MACE-MPA-0 (machine-learned potential) predicts that Ta₂GeSi₃ in No. 8 has a unit cell volume of 180.3 Å³ and a number of formula units Z of 2. r2SCAN gives HfTiO₄ in No. 15 a unit cell volume of 252.0 Å³ and a number of atoms in the cell of 24. r2SCAN predicts that rhombohedral La₂Co₇ has a unit cell volume (hexagonal axes, Z = 6) of 833.8 Å³ and a volume per atom of 15.44 Å³. optB86b-vdW gives InSn₂Br₅ in No. 140 a unit cell volume of 964.5 Å³ and a number of atoms in the cell of 32. r2SCAN predicts that Si2GeSn in P3m1 has a unit cell volume of 97.07 Å³ and a number of atoms in the cell of 4. r2SCAN+rVV10 gives PtIn2Se5 in C2/m a unit cell volume (Z = 4) of 803.8 Å³ and a volume per atom of 25.12 Å³. r2SCAN+U gives Li5Mn3O8 in F222 a unit cell volume of 535.7 Å³ and a number of atoms in the cell of 64. MACE-MPA-0 (machine-learned potential) predicts that Ti4Co in I4/m has a unit cell volume (10 atoms) of 152.7 Å³.